[GFN1-xTB (tight binding)] zinc-blende CuBr: unit-cell volume (Z = 4) = 196.0 Å³, volume per atom = 24.50 Å³
[HSE06 hybrid DFT] Ti4GeSi7 (P4mm): unit-cell volume = 170.7 Å³, number of formula units Z = 1, volume per atom = 14.23 Å³
[r2SCAN meta-GGA] monoclinic Ir3Cu (C2/m): unit-cell volume (Z = 2) = 109.4 Å³
[optPBE-vdW] monoclinic MgHg3Se4 (C2/m): unit-cell volume = 409.3 Å³, number of formula units Z = 2